First-principles data

## Cu2Sb (space group Fm-3m)
r2SCAN+D3(BJ)-ATM results
unit cell volume (12 atoms): 214.7 Å³

## Ge3C (space group P3m1, #156)
LDA results
conventional cell volume: 134.9 Å³
number of formula units Z: 2
volume per atom: 16.87 Å³

## Mo2O5 (space group Pmmn, #59)
r2SCAN+U results
cell volume V: 192.5 Å³
number of formula units Z: 2

## SrCuPtGa2 (space group I-4m2, #119)
r2SCAN+SOC results
cell volume: 195.4 Å³
number of formula units Z: 2